Calculated properties

Compound  Symmetry  Theory  Result
NaMgScF6  P-31c  DFT-r2SCAN  calculated least direct gap 7.67 eV
Ag7Au2In2  C2/m  DFT-r2SCAN  field gradient Vzz (In) 11.6 ×10²¹ V/m²; field gradient's asymmetry (In) 0.44; quadrupole coupling size (In) 216 MHz; highest NQR line (In) 35.4 MHz